Cu₄Ag₂AsPS₈ [Pm] by hybrid DFT (HSE06) => unit cell volume 308.9 Å³, number of atoms in the cell 16